First-principles data

[DFT (r2SCAN)] Ru3RhAl4 (P4/mmm), 99Ru Mössbauer spectrum: average isomer shift relative to Ru metal = -0.39 mm/s
[DFT (r2SCAN)] As4 Ru1 (P-1, triclinic), 99Ru Mössbauer spectrum: average isomer shift relative to Ru metal = -0.49 mm/s
[DFT (r2SCAN)] LaRu2As2 (P4/nmm), 99Ru Mössbauer spectrum: average isomer shift relative to Ru metal = -0.45 mm/s
[DFT (r2SCAN)] B4 Ru10 Sc3 V3 (Amm2, orthorhombic), 99Ru Mössbauer spectrum: average isomer shift relative to Ru metal = -0.09 mm/s
[DFT (r2SCAN)] Rh1 Ru3 (Pmm2, orthorhombic), 99Ru Mössbauer spectrum: average isomer shift relative to Ru metal = 0.00 mm/s
[DFT (r2SCAN)] V6MnRu5 (Immm), 99Ru Mössbauer spectrum: average isomer shift relative to Ru metal = 0.09 mm/s
[DFT (r2SCAN)] Ru4 Sc3 Sn1 (R-3m, rhombohedral), 99Ru Mössbauer spectrum: average isomer shift relative to Ru metal = -0.36 mm/s
[DFT (r2SCAN)] Cu1 Ru5 Y6 (Cmmm, orthorhombic), 99Ru Mössbauer spectrum: average isomer shift relative to Ru metal = -0.16 mm/s
[DFT (r2SCAN)] P7 Ru12 Sr2 (P-6, hexagonal), 99Ru Mössbauer spectrum: average isomer shift relative to Ru metal = -0.45 mm/s